First-principles data

We ran vdW-DF2 on RbIF<sub>2</sub> (C2/m, #12) and found that its unit cell volume is 239.5 Å³ and its number of formula units Z is 2.

When MoSTe (P6<sub>3</sub>mc, #186) is calculated with r²SCAN+D3(BJ), the unit-cell volume (6 atoms) is 126.8 Å³.

When Ag<sub>2</sub>HgSnS<sub>2</sub>Se<sub>2</sub> (P1, #1) is calculated with r2SCAN meta-GGA, the unit cell volume (24 atoms) is 632.7 Å³.

When LuTlPo<sub>2</sub> (P6<sub>3</sub>/mmc, #194) is calculated with r²SCAN+rVV10, the unit-cell volume is 282.5 Å³ and the number of formula units Z is 2.

We ran r²SCAN+D3(BJ) on As<sub>2</sub>OSe<sub>2</sub> (C2/m, #12) and found that its volume of the unit cell is 434.9 Å³ and its number of atoms in the cell is 20.

When MnW(PO<sub>4</sub>)<sub>2</sub> (P2<sub>1</sub>/m, #11) is calculated with r²SCAN+U, the unit cell volume (Z = 2) is 293.5 Å³.

When orthorhombic zinc tin nitride (Pna2<sub>1</sub>, #33) is calculated with DFT (PBEsol), the unit cell volume (16 atoms) is 214.6 Å³.

When NbRuWTe<sub>6</sub> (P2<sub>1</sub>, #4) is calculated with r²SCAN+rVV10, the cell volume V is 970.9 Å³ and the number of formula units Z is 4.

We ran DFT (PBE) on ZrO2 (P42/nmc) and found that its cell volume (Z = 2) is 69.29 Å³.

We ran DFT (PBEsol) on Sb<sub>3</sub>AsN<sub>4</sub>O<sub>4</sub> (P1, #1) and found that its unit cell volume (12 atoms) is 224.6 Å³.

When SrZrFe4Ge4 (C2/m) is calculated with DFT (PBEsol), the unit cell volume (Z = 2) is 319.3 Å³ and the volume per atom is 15.96 Å³.

We ran HSE06 hybrid DFT on NaCuGa<sub>2</sub>O<sub>4</sub> (P-6m2, #187) and found that its unit-cell volume is 92.60 Å³ and its number of atoms in the cell is 8.

We ran DFT (PBEsol) on AsNO (P3<sub>2</sub>, #145) and found that its unit cell volume (9 atoms) is 119.4 Å³ and its volume per atom is 13.27 Å³.

We ran r2SCAN meta-GGA on Pa<sub>2</sub>CoC<sub>2</sub> (I4/mmm, #139) and found that its unit cell volume (Z = 2) is 154.3 Å³.

We ran HISS on UCd<sub>2</sub>P<sub>2</sub>O<sub>10</sub> (C2/m, #12) and found that its conventional cell volume is 431.5 Å³ and its number of formula units Z is 2.

We ran AM05 on KAlSe2 (C2/c) and found that its conventional cell volume (16 atoms) is 494.3 Å³.

When Li<sub>2</sub>Y (Fd-3m, #227) is calculated with DFT (PBE), the conventional cell volume (24 atoms) is 571.0 Å³.

When Fe<sub>3</sub>Co<sub>5</sub> (P3m1, #156) is calculated with DFT (PBEsol), the unit cell volume is 82.04 Å³ and the number of atoms in the cell is 8.

We ran r²SCAN+rVV10 on CsNaZrTe3 (Cmcm) and found that its unit-cell volume is 960.0 Å³ and its number of formula units Z is 4.

When Ta4Nb3 (R-3m) is calculated with DFT (PBEsol), the conventional cell volume (hexagonal axes) is 369.7 Å³, the number of atoms in the cell is 21 and the volume per atom is 17.60 Å³.

When IrTi4Al5 (P4/mmm) is calculated with vdW-DF3-opt1, the cell volume (Z = 1) is 154.8 Å³.

When KGeSiH (Pmn21) is calculated with r2SCAN meta-GGA, the volume of the unit cell is 170.2 Å³ and the number of atoms in the cell is 8.

We ran SevenNet-0 (machine-learned potential) on ecandrewsite (zinc metatitanate) and found that its unit cell volume (hexagonal axes) is 320.7 Å³ and its number of formula units Z is 6.

We ran r2SCAN meta-GGA on Ca<sub>6</sub>CuZn<sub>2</sub> (Immm, #71) and found that its volume of the conventional unit cell (36 atoms) is 1099 Å³ and its volume per atom is 30.52 Å³.